compound; space group; functional; volume of the unit cell [Å³]; number of formula units Z
Au8 Ni1 Pt1; P4/m; EAM (force field); 162.2; 1